DFT (PBE) predicts that β-SrCN2 (R-3m) has a theoretical E_gap of 3.22 eV.